r2SCAN+rVV10 shifted to the HSE06 gap gives Y3CBr5 (P-1) a calculated onset above band gap of 0.21 eV, an onset of direct absorption at 10 per μm of 1.86 eV, a direct absorption at 589 nm of 22 per μm and an efficiency of an ideal solar cell 0.5 μm thick by direct absorption of 24.1 %. r2SCAN+U shifted to the HSE06 gap predicts that IrCrAlO6 (P42nm) has a calculated onset above band gap of 0.11 eV, an onset of direct absorption at 10 per μm of 0.94 eV, a direct absorption at 589 nm of 39 per μm and an efficiency of an ideal solar cell 0.5 μm thick by direct absorption of 20.6 %. r2SCAN shifted to the HSE06 gap gives ilmenite AgSbO3 (R-3) a calculated onset above band gap of 0.62 eV, an onset of direct absorption at 10 per μm of 4.15 eV, a direct absorption at 589 nm of 0.80 per μm and an efficiency of an ideal solar cell 0.5 μm thick by direct absorption of 16.3 %. r2SCAN shifted to the HSE06 gap predicts that CuBiO2 (R-3m) has a calculated onset above band gap of 1.34 eV, an onset of direct absorption at 10 per μm of 3.70 eV, a direct absorption at 589 nm of 0.00 per μm and an efficiency of an ideal solar cell 0.5 μm thick by direct absorption of 2.1 %. r2SCAN+U shifted to the HSE06 gap predicts that VTiO4 (P21/c) has a calculated onset above band gap of 0.03 eV, an onset of direct absorption at 10 per μm of 2.67 eV, a direct absorption at 589 nm of 0.00 per μm and an efficiency of an ideal solar cell 0.5 μm thick by direct absorption of 14.3 %. r2SCAN+rVV10 shifted to the HSE06 gap gives Bi2AlK3 (Ibam) a calculated onset above band gap of 0.26 eV, an onset of direct absorption at 10 per μm of 1.68 eV, a direct absorption at 589 nm of 19 per μm and an efficiency of an ideal solar cell 0.5 μm thick by direct absorption of 22.0 %. r2SCAN shifted to the HSE06 gap predicts that NiCr2B2 (Immm) has a calculated onset above band gap of 0.40 eV, an onset of direct absorption at 10 per μm of 1.21 eV, a direct absorption at 589 nm of 96 per μm and an efficiency of an ideal solar cell 0.5 μm thick by direct absorption of 18.2 %. r2SCAN+U shifted to the HSE06 gap predicts that SnFeF6 (C2/m) has a calculated onset above band gap of 2.81 eV, an onset of direct absorption at 10 per μm of 6.05 eV, a direct absorption at 589 nm of 0.00 per μm and an efficiency of an ideal solar cell 0.5 μm thick by direct absorption of 0.1 %. r2SCAN+rVV10 shifted to the HSE06 gap gives HgAs2S4 (C2/m) a calculated onset above band gap of 0.38 eV, an onset of direct absorption at 10 per μm of 2.50 eV, a direct absorption at 589 nm of 0.018 per μm and an efficiency of an ideal solar cell 0.5 μm thick by direct absorption of 12.8 %. r2SCAN+U shifted to the HSE06 gap gives V2LuO6 (P-1) a calculated onset above band gap of 0.01 eV, an onset of direct absorption at 10 per μm of 2.66 eV, a direct absorption at 589 nm of 0.00 per μm and an efficiency of an ideal solar cell 0.5 μm thick by direct absorption of 9.7 %. r2SCAN+rVV10 shifted to the HSE06 gap predicts that Cs2TeI4Cl2 (I4/mmm) has a calculated onset above band gap of 0.48 eV, an onset of direct absorption at 10 per μm of 2.44 eV, a direct absorption at 589 nm of 0.00 per μm and an efficiency of an ideal solar cell 0.5 μm thick by direct absorption of 11.1 %. r2SCAN shifted to the HSE06 gap predicts that CuAgPO4 (I-4) has a calculated onset above band gap of 0.03 eV, an onset of direct absorption at 10 per μm of 2.79 eV, a direct absorption at 589 nm of 0.00 per μm and an efficiency of an ideal solar cell 0.5 μm thick by direct absorption of 8.2 %. r2SCAN+rVV10 shifted to the HSE06 gap gives ordered Cs2.5K0.5Bi (P-6m2) a calculated onset above band gap of 0.44 eV, an onset of direct absorption at 10 per μm of 1.28 eV, a direct absorption at 589 nm of 30 per μm and an efficiency of an ideal solar cell 0.5 μm thick by direct absorption of 3.0 %. r2SCAN shifted to the HSE06 gap + spin-orbit coupling predicts that Pb2Na2CsBr7 (I4/mmm) has a calculated onset above band gap of 0.00 eV, an onset of direct absorption at 10 per μm of 2.63 eV, a direct absorption at 589 nm of 1.2 per μm and an efficiency of an ideal solar cell 0.5 μm thick by direct absorption of 28.1 %. r2SCAN shifted to the HSE06 gap predicts that Pu2SeF4 (R-3m) has a calculated onset above band gap of 0.03 eV, an onset of direct absorption at 10 per μm of 2.81 eV, a direct absorption at 589 nm of 0.00 per μm and an efficiency of an ideal solar cell 0.5 μm thick by direct absorption of 13.6 %. r2SCAN+rVV10 shifted to the HSE06 gap predicts that Sn2SrSe4 (I222) has a calculated onset above band gap of 0.42 eV, an onset of direct absorption at 10 per μm of 1.94 eV, a direct absorption at 589 nm of 46 per μm and an efficiency of an ideal solar cell 0.5 μm thick by direct absorption of 18.8 %. r2SCAN+rVV10 shifted to the HSE06 gap predicts that SnHfS3 (P21/m) has a calculated onset above band gap of 0.60 eV, an onset of direct absorption at 10 per μm of 2.31 eV, a direct absorption at 589 nm of 3.5 per μm and an efficiency of an ideal solar cell 0.5 μm thick by direct absorption of 19.9 %. r2SCAN+rVV10 shifted to the HSE06 gap predicts that Tl5Ag3(P2S6)2 (C2/c) has a calculated onset above band gap of 0.23 eV, an onset of direct absorption at 10 per μm of 3.41 eV, a direct absorption at 589 nm of 0.00 per μm and an efficiency of an ideal solar cell 0.5 μm thick by direct absorption of 7.5 %. r2SCAN shifted to the HSE06 gap gives GdZnPO (R-3m) a calculated onset above band gap of 0.58 eV, an onset of direct absorption at 10 per μm of 3.19 eV, a direct absorption at 589 nm of 0.063 per μm and an efficiency of an ideal solar cell 0.5 μm thick by direct absorption of 10.7 %. r2SCAN+rVV10 shifted to the HSE06 gap predicts that Tl3SbS3 (R3m) has a calculated onset above band gap of 0.06 eV, an onset of direct absorption at 10 per μm of 2.42 eV, a direct absorption at 589 nm of 5.1 per μm and an efficiency of an ideal solar cell 0.5 μm thick by direct absorption of 22.7 %. r2SCAN+rVV10 shifted to the HSE06 gap predicts that Cd2SrK2Se4 (C2/m) has a calculated onset above band gap of 0.23 eV, an onset of direct absorption at 10 per μm of 3.53 eV, a direct absorption at 589 nm of 0.00 per μm and an efficiency of an ideal solar cell 0.5 μm thick by direct absorption of 15.5 %. r2SCAN shifted to the HSE06 gap gives IrZnSrO5 (C2/c) a calculated onset above band gap of 0.15 eV, an onset of direct absorption at 10 per μm of 1.80 eV, a direct absorption at 589 nm of 22 per μm and an efficiency of an ideal solar cell 0.5 μm thick by direct absorption of 26.6 %. r2SCAN+rVV10 shifted to the HSE06 gap predicts that Sn2P2S6 (R-3) has a calculated onset above band gap of 0.42 eV, an onset of direct absorption at 10 per μm of 2.61 eV, a direct absorption at 589 nm of 0.00 per μm and an efficiency of an ideal solar cell 0.5 μm thick by direct absorption of 10.8 %. r2SCAN+rVV10 shifted to the HSE06 gap predicts that YTl3Sb2S6 (C2/m) has a calculated onset above band gap of 0.26 eV, an onset of direct absorption at 10 per μm of 2.06 eV, a direct absorption at 589 nm of 12 per μm and an efficiency of an ideal solar cell 0.5 μm thick by direct absorption of 25.5 %. r2SCAN+rVV10 shifted to the HSE06 gap predicts that NpPt3Cs2S6 (Fmmm) has a calculated onset above band gap of 0.10 eV, an onset of direct absorption at 10 per μm of 2.21 eV, a direct absorption at 589 nm of 0.63 per μm and an efficiency of an ideal solar cell 0.5 μm thick by direct absorption of 19.7 %. r2SCAN shifted to the HSE06 gap predicts that HfInCuSe3 (P21/m) has a calculated onset above band gap of 0.38 eV, an onset of direct absorption at 10 per μm of 2.52 eV, a direct absorption at 589 nm of 4.5 per μm and an efficiency of an ideal solar cell 0.5 μm thick by direct absorption of 21.5 %. r2SCAN+rVV10 shifted to the HSE06 gap gives tetragonal TlSe a calculated onset above band gap of 0.86 eV, an onset of direct absorption at 10 per μm of 1.89 eV, a direct absorption at 589 nm of 12 per μm and an efficiency of an ideal solar cell 0.5 μm thick by direct absorption of 6.5 %. r2SCAN shifted to the HSE06 gap predicts that orthorhombic SnZnN2 (Pna21) has a calculated onset above band gap of 0.04 eV, an onset of direct absorption at 10 per μm of 2.43 eV, a direct absorption at 589 nm of 8.4 per μm and an efficiency of an ideal solar cell 0.5 μm thick by direct absorption of 32.3 %. r2SCAN+rVV10 shifted to the HSE06 gap predicts that ordered Rb1.5K0.5NpSe3 (C2/m) has a calculated onset above band gap of 0.10 eV, an onset of direct absorption at 10 per μm of 2.44 eV, a direct absorption at 589 nm of 1.2 per μm and an efficiency of an ideal solar cell 0.5 μm thick by direct absorption of 21.4 %. r2SCAN+rVV10 shifted to the HSE06 gap gives PuNa2Br2Cl4 (C2/m) a calculated onset above band gap of 0.23 eV, an onset of direct absorption at 10 per μm of 4.31 eV, a direct absorption at 589 nm of 0.27 per μm and an efficiency of an ideal solar cell 0.5 μm thick by direct absorption of 15.1 %. r2SCAN+rVV10 shifted to the HSE06 gap gives Ba2GeTe2F2 (P-4m2) a calculated onset above band gap of 0.65 eV, an onset of direct absorption at 10 per μm of 2.21 eV, a direct absorption at 589 nm of 5.9 per μm and an efficiency of an ideal solar cell 0.5 μm thick by direct absorption of 15.3 %. r2SCAN+U shifted to the HSE06 gap predicts that Dy2Mo2O7 (I41/a) (remark: 4f levels left out) has a calculated onset above band gap of 0.53 eV, an onset of direct absorption at 10 per μm of 2.04 eV, a direct absorption at 589 nm of 12 per μm and an efficiency of an ideal solar cell 0.5 μm thick by direct absorption of 17.4 %.